We ran r2SCAN meta-GGA on Cu₅Au₆As (Immm, orthorhombic) and found that its unit cell volume (24 atoms) is 364.3 Å³ and its volume per atom is 15.18 Å³.
When ZrTi₃N₂ (Imma, orthorhombic) is calculated with DFT (PBEsol), the unit-cell volume is 311.3 Å³ and the number of formula units Z is 4.